{"formula": "BiTaS2", "sg": "P63/mmc", "xc": "rev-vdW-DF2", "total magnetization per formula unit [μB]": 0.00}
{"formula": "Sr3Y8CuF32", "sg": "P1", "xc": "r2SCAN0", "remark": "the magnetic order is undecided", "total magnetization per formula unit [μB]": 1.00}
{"formula": "GdSI", "sg": "Pmmn", "xc": "r2SCAN+D3", "total magnetization per formula unit [μB]": 0.00}
{"formula": "CuAl2-type iron digermanide", "xc": "HSE", "remark": "other calculations of this phase find no net moment", "total magnetization per formula unit [μB]": 2.15}
{"formula": "CeOs4P12", "sg": "Im-3", "xc": "optB86b-vdW", "total magnetization per formula unit [μB]": 0.00}
{"formula": "AlLiGe2Si7As2", "sg": "R3m, no. 160", "xc": "r²SCAN", "total magnetization per formula unit [μB]": 0.00}
{"formula": "MoHfN", "sg": "P4/nmm, no. 129", "xc": "r²SCAN", "total magnetization per formula unit [μB]": 0.00}
{"formula": "Cu2KF6", "sg": "I41md, no. 109", "xc": "r²SCAN", "total magnetization per formula unit [μB]": 0.00}
{"formula": "RuMnSe2", "sg": "P-4m2, no. 115", "xc": "rVV10", "remark": "other calculations of this phase find no net moment", "total magnetization per formula unit [μB]": 2.03}
{"formula": "In2Ti5C3", "sg": "R-3m, no. 166", "xc": "GGA-PBEsol", "total magnetization per formula unit [μB]": 0.00}
{"formula": "Sc2Co3In", "sg": "P63/mmc", "xc": "r²SCAN", "total magnetization per formula unit [μB]": 3.89}
{"formula": "Al2Co3Si3O12 garnet", "xc": "GGA-PBEsol", "remark": "in its own antiferromagnetic order", "total magnetization per formula unit [μB]": 0.00}
{"formula": "Al2Ir9Ta4Li5", "sg": "R3m, no. 160", "xc": "GGA-PBE", "total magnetization per formula unit [μB]": 0.00}
{"formula": "Ba2FeTaO6 (barium iron tantalate)", "sg": "P4/mmm, no. 123", "xc": "MS2", "remark": "not the ground state", "total magnetization per formula unit [μB]": 2.22}
{"formula": "FeYBr", "sg": "P-3m1, no. 164", "xc": "r2SCAN+rVV10", "remark": "the magnetic order is undecided", "total magnetization per formula unit [μB]": 1.16}
{"formula": "LaBa3O4", "sg": "C2/m, no. 12", "xc": "r2SCAN+rVV10", "total magnetization per formula unit [μB]": 0.00}